DFT results

Q: What does r2SCAN + spin-orbit coupling give for Ta2Co2Pd (P4/mbm)?
A: The μ_orb of Co (spins ∥ a) is 0.031 μ_B.

Q: What does r2SCAN + spin-orbit coupling give for VFe2Pd (P4/mmm)?
A: The orbital magnetic moment of vanadium with spins along c is -0.017 μ_B, the orbital magnetic moment of palladium with spins along c is 0.009 μ_B and the μ_orb of V (spins ∥ a) is -0.020 μ_B.

Q: What does r2SCAN + spin-orbit coupling give for TaMnNiPt (Pmmm)?
A: The Ni orbital moment for magnetization along the b axis is -0.014 μ_B.

Q: What does r2SCAN + spin-orbit coupling give for Rb3V2Br9 (P63/mmc)?
A: The orbital magnetic moment of vanadium with spins along c is 0.013 μ_B and the μ_orb of V (spins ∥ a) is -0.036 μ_B.

Task: estimate the r2SCAN + spin-orbit coupling result for Fe2NiRh9 (P4/mmm).
Answer: orbital magnetic moment of nickel with spins along c 0.060 μ_B and μ_orb of Ni (spins ∥ a) 0.068 μ_B

Task: estimate the r2SCAN + spin-orbit coupling result for CsRb2PtO4 (Immm).
Answer: orbital magnetic moment of platinum with spins along c 0.157 μ_B and orbital magnetic moment of oxygen with spins along c 0.002 μ_B

Task: estimate the r2SCAN + spin-orbit coupling result for Mn3Co (Immm).
Answer: μ_orb of Co (spins ∥ a) 0.048 μ_B and Co orbital moment for magnetization along the b axis 0.048 μ_B

Q: What does r2SCAN + spin-orbit coupling give for CaMnNiP2 (I-4m2)?
A: The orbital magnetic moment of nickel with spins along c is 0.009 μ_B and the μ_orb of Ni (spins ∥ a) is 0.001 μ_B.

Task: estimate the r2SCAN + spin-orbit coupling result for Y3FeGa3Ge2 (P-62m).
Answer: orbital magnetic moment of yttrium with spins along c -0.002 μ_B, orbital magnetic moment of iron with spins along c 0.062 μ_B, μ_orb of Y (spins ∥ a) 0.000 μ_B and μ_orb of Fe (spins ∥ a) 0.047 μ_B

Q: What does r2SCAN + spin-orbit coupling give for Ti2Nb2Co (I4/mmm)?
A: The orbital magnetic moment of cobalt with spins along c is 0.048 μ_B and the μ_orb of Co (spins ∥ a) is 0.050 μ_B.

Q: What does r2SCAN + spin-orbit coupling give for ScTiCoNi (F-43m)?
A: The μ_orb of Sc (spins ∥ a) is -0.004 μ_B, the μ_orb of Co (spins ∥ a) is 0.042 μ_B and the μ_orb of Ni (spins ∥ a) is 0.035 μ_B.

Task: estimate the r2SCAN + spin-orbit coupling result for YFeRu (Imma).
Answer: μ_orb of Y (spins ∥ a) -0.004 μ_B and orbital magnetic moment of yttrium with spins along c -0.004 μ_B